[r2SCAN with HSE06 band edges] CoO6Sr2Ta [Fm-3m, cubic], H(i) defect, at the allowed chemical potentials that minimize its formation energy: E_f(q = +1, E_F = E_VBM) = -1.15 eV, E_f(q = 0, E_F = E_VBM) = 1.83 eV
[r²SCAN] Mg2Pd2In3 [C2/m]: elastic stiffness C11 = 106 GPa, elastic stiffness C12 = 50.6 GPa, elastic stiffness C13 = 51.9 GPa, elastic stiffness C22 = 132 GPa, elastic stiffness C23 = 66.0 GPa, elastic stiffness C33 = 133 GPa
[r²SCAN] CuGaSc4Zn2 [R-3m, rhombohedral]: interband part of Im ε(ω) at a photon energy of 3 eV = 14, interband part of Im ε(ω) at a photon energy of 5 eV = 8.7
[r²SCAN] YPd2Ge [Pnma], (010) surface, ending in half a plane of Pd over Pd and, on the other side, ending in half a plane of Pd over YGe: mean surface energy γ = 1.54 J/m^2, azimuthally averaged mean surface stress (tensile > 0) = 0.8 N/m
[r2SCAN+rVV10] AgNbRb2Se4 [Fddd, orthorhombic]: wavenumber shift per unit pressure of the highest-lying mode = 3.7 cm-1/GPa, mode Grüneisen parameter γ(ω_max) = 0.21, lowest mode Grüneisen constant from 50 cm-1 upwards = 0.15, bulk modulus = 18 GPa
[r²SCAN] PdPtSi2 [P21/m]: mean imaginary part of the interband dielectric function from 800 to 2500 nm = 17
[r²SCAN] BPt6Zn2 [Fm-3m, cubic]: Pt 5d partial density of states at the Fermi level per eV per Pt atom = 0.66, Zn 3d partial density of states at the Fermi level per eV per Zn atom = 0.004, B 2p partial density of states at the Fermi level per eV per B atom = 0.089
[r2SCAN+rVV10] 1T-vanadium(IV) sulfide: mass density = 3.62 g/cm^3